Simulation summary

N3 Sr1 W1 in No. 12 | r²SCAN | bulk elastic modulus 103 GPa
Ba1 In1 Sn1 in No. 187 | r²SCAN | density of states at the Fermi level with spin-orbit coupling 0.49 per eV per atom
Cs2 Pd3 Se4 in No. 69 | r2SCAN+rVV10 | stiffness coefficient c44 11.4 GPa | stiffness coefficient c55 5.7 GPa | stiffness coefficient c66 14.3 GPa
Hf1 Pd5 Si1 in No. 123 | r²SCAN | Pd–Si nearest-neighbor distance 2.46 Å | Hf–Pd nearest-neighbor distance 2.81 Å
Ca1 O2 Zn1 in No. 33, nitrogen incorporated on the oxygen sublattice, Wyckoff position 4a (0.1, 0.14, 0.45) | r2SCAN with HSE06 band edges | no. of unpaired electrons for defect charge +1 2 | no. of unpaired electrons for defect charge 0 1 | no. of unpaired electrons for defect charge -1 0.00
La4Ru3Cu in Pmm2 | r²SCAN | computed bandgap 0.00 eV
AlPO4·2H2O in P21/c | r²SCAN | number of 2p electrons per oxygen atom in filled states 5.1 | occupied O 2p band center relative to the valence band maximum -3.16 eV
Pd2Ag2Au7 in Immm | r²SCAN | maximum ρλ over the transport axes 16.6 ×10⁻¹⁶ Ω m²
Al3 Ga1 Sb4 in No. 215 | r2SCAN+rVV10 | number of 4s electrons per gallium atom in filled states 1.1 | occupied Ga 4s band center relative to the valence band maximum -6.77 eV | number of 4p electrons per gallium atom in filled states 2.0 | number of 3p electrons per aluminum atom in filled states 1.9 | number of 5s electrons per antimony atom in filled states 1.4 | occupied Sb 5s band center relative to the valence band maximum -9.50 eV
Mo1 S4 W1 in No. 164 | r2SCAN+rVV10 | stiffness coefficient c11 244 GPa | stiffness coefficient c12 60.1 GPa | stiffness coefficient c13 10.2 GPa | stiffness coefficient c33 49.3 GPa | stiffness coefficient c44 15.6 GPa | stiffness coefficient c14 0.0 GPa
Cu2 O2 Pb1 Se2 Sr1 in No. 156 | rVV10 | V/N 20.5 A^3/atom
SrSnN in P4/nmm | HSE | computed band gap including spin-orbit coupling 0.00 eV
La4GeSi in C2/c | r²SCAN | Vzz at the Ge nucleus 13.2 ×10²¹ V/m² | Ge-site field-gradient asymmetry parameter 0.08 | Ge quadrupolar coupling magnitude 62.4 MHz | highest NQR transition frequency for Ge 10.4 MHz | Vzz at the Si nucleus 2.38 ×10²¹ V/m² | Si-site field-gradient asymmetry parameter 0.56
Fe6 Ge1 Si1 in No. 123 | r²SCAN (remark: elastically unstable) | mass density 7.77 g/cm^3
BiVMoO7 in P-1, (001) surface | band alignment in G0W0 (on r2SCAN's bands) | surface G₀W₀ ionisation potential (IP) 9.59 eV | EA (G0W0, most stable surface) 6.56 eV
SrCuZn11 in C2/m | r²SCAN | L* 88 | CIELAB a* 1 | CIE 1976 b* coordinate 0.00 | C* (CIELAB color) 1